Ba3InRhO6 in R-3c was studied in HSE06 hybrid DFT, where its calculated VBM–CBM gap equals 3.42 eV.
ZnBe2Se3 in Cc (T/K = 600) was studied in r2SCAN meta-GGA, where its lattice component of thermal conductivity (κ_l) equals 8.7 W m-1 K-1, its κ_L (isotopically pure) equals 9.0 W m-1 K-1, its lattice thermal conductivity including grain-boundary scattering (100 nm grains) equals 4.7 W m-1 K-1, its lattice thermal diffusivity (D_lat) equals 4.1 mm²/s, its isochoric heat capacity per unit volume equals 2.10 MJ/(m³ K) and its heat-capacity-weighted anharmonic linewidth-to-frequency ratio in percent equals 1.5.
Within r2SCAN meta-GGA, Ni6BP2 in P-62m is found to have an average interband ε₂ between 800 and 2500 nm of 27.
Within r2SCAN+rVV10 with HSE06 band edges, InGa3N4(010) [Cm] [wurtzite (11-20)] contacted by Y3Ge5(011) [Fdd2] (remark: this method failed a lab check: a barrier's change between two metals on one substrate) is found to have an n-type SBH of 0.31 eV and a p-type SBH of 1.88 eV.
Within r2SCAN meta-GGA, Ti2VCo3 in P4/mmm is found to have a density of states at the Fermi energy of 0.44 per eV per atom.
BaCO3 in R3m was studied in r2SCAN meta-GGA, where its P_s equals 22.5 μC/cm², its ferroelectric switching barrier (upper bound) equals 52.8 meV atom⁻¹, its upper bound to the double-well depth of the polar distortion equals 52.8 meV atom⁻¹, its upper bound on the ideal switching field equals 44.5 MV/cm and its nonpolar reference energy per atom above the polar state equals 52.8 meV atom⁻¹.
Within r2SCAN meta-GGA, Gd3AlVS7 in P63 (T/K = 600) is found to have a heat-carrier mean free path (median) of 18 nm, a median group velocity of heat-carrying phonons of 2.3 km/s and a median phonon scattering time for heat-carrying modes of 7.1 ps.
Within r2SCAN meta-GGA, Ca4AlGe3 in Pmm2 is found to have an avg. Bader charge (Ca) of 1.35 e, an avg. Bader charge (Al) of -0.39 e and an avg. Bader charge (Ge) of -1.67 e.
Ta4Nb4Pd in I4/mmm was studied in r2SCAN meta-GGA, where its ε″ (interband, 3 eV) equals 16 and its ε″ (interband, 5 eV) equals 16.
Within r2SCAN+D4, MoSeS in R3m is found to have a volumetric mass density of 5.85 g/cm³ and an energy above the lowest-energy combination of other phases of 4 meV atom⁻¹.
Within r2SCAN meta-GGA, NiRh2B in Pnma is found to have a shortest Rh–B bond length of 2.17 angstrom and a shortest Ni–B bond length of 2.26 angstrom.
Within r2SCAN meta-GGA, Sr2CaZn2 in P4/mbm is found to have a shortest Zn–Zn distance of 2.62 angstrom, a shortest Ca–Zn bond length of 3.35 angstrom and a shortest Sr–Zn bond length of 3.43 angstrom.
Within r2SCAN meta-GGA, Fe2CrAl in P4/mmm is found to have a plasma frequency ω_p of 3.33 eV, a r.m.s. Fermi speed of 2.60 ×10⁵ m/s, a ρ_0λ product of 11.9 ×10⁻¹⁶ Ω m², a smallest intraband plasma frequency of 3.29 eV, a ħω_p (max) of 3.41 eV and a ρλ product along the best axis of 10.6 ×10⁻¹⁶ Ω m².
An oxygen vacancy defect (VO) in BaSi6ON8 in Imm2 (growth conditions giving the lowest defect formation energy) was studied in r2SCAN with HSE06 band edges (remark: further charges may be stable), where its formation energy E_f of the defect with charge 0 for a Fermi level at the top of the valence band equals 0.53 eV, its formation energy E_f of the defect with charge -1 for a Fermi level at the top of the valence band equals 5.21 eV, its formation energy E_f of the defect with charge -2 for a Fermi level at the top of the valence band equals 10.13 eV, its formation energy E_f of the defect with charge -3 for a Fermi level at the top of the valence band equals 15.82 eV and its formation energy E_f of the defect with charge -4 for a Fermi level at the top of the valence band equals 22.01 eV.
CsTlPb in Cm was studied in r2SCAN meta-GGA, where its plasma frequency ω_p equals 2.90 eV, its r.m.s. Fermi speed equals 6.16 ×10⁵ m/s, its ρ_0λ product equals 37.4 ×10⁻¹⁶ Ω m², its smallest intraband plasma frequency equals 0.50 eV, its ħω_p (max) equals 4.92 eV and its ρλ product along the best axis equals 13.1 ×10⁻¹⁶ Ω m².
Hg9O2F14 in P-3 was studied in r2SCAN+rVV10, where its net magnetic moment μ equals 0.00 Bohr magnetons per atom.
Within r2SCAN meta-GGA, SrHgZnF6 in P-31c is found to have a modulus of the zinc nuclear quadrupole coupling e²Qq/h of 2.10 MHz, a maximum zinc nuclear quadrupole resonance (NQR) frequency of 0.629 MHz, a V_zz(F) of -6.32 ×10²¹ V/m² and an EFG asymmetry parameter η at the F site of 0.37.
Within r2SCAN meta-GGA, ordered ZnAl1.5Ga0.5Se4 in R-3m is found to have a bulk modulus B of 76 GPa.
Within r2SCAN meta-GGA, ordered TiPtSi0.25Ge0.75 in P-43m is found to have a volumetric mass density of 9.698 g/cm³, an average nearest-neighbor distance of 2.555 angstrom, a lattice constant a of 5.930 angstrom, a mean separation ⟨d⟩ between germanium and its 4 closest neighbors of 2.581 angstrom and a mean separation ⟨d⟩ between silicon and its 4 closest neighbors of 2.529 angstrom.
Hf2ZrAlC4 in Pmmm was studied in DFT (PBEsol), where its lattice constant a equals 3.235 angstrom, its unit-cell parameter b equals 4.590 angstrom, its unit-cell parameter c equals 6.398 angstrom, its volumetric mass density equals 9.145 g/cm³ and its average nearest-neighbor distance equals 2.258 angstrom.
K2CdGeS4 in I-4 was studied in DFT (PBEsol), where its volume equals 26.4 Å³/atom.
Within r2SCAN + SOC, CB electrons in Sc4Zr3O12 in P1 is found to have a peak thermoelectric power factor per relaxation time at room temperature of 4.7 ×10¹⁰ W/(m K² s), a peak thermoelectric power factor per relaxation time at 600 K of 6.4 ×10¹⁰ W/(m K² s) and a peak thermoelectric power factor per relaxation time at 900 K of 7.5 ×10¹⁰ W/(m K² s).
C4H2N2O2STl2 in P21/c was studied in r2SCAN+rVV10, where its distance to the convex hull equals 117 meV atom⁻¹, its E_coh per atom equals 4.92 eV/atom, its volumetric mass density equals 5.12 g/cm³ and its formation energy per atom including spin-orbit coupling equals -0.391 eV/atom.
Sc3Ti3In2 in Pm was studied in r2SCAN meta-GGA, where its volume equals 20.9 Å³/atom.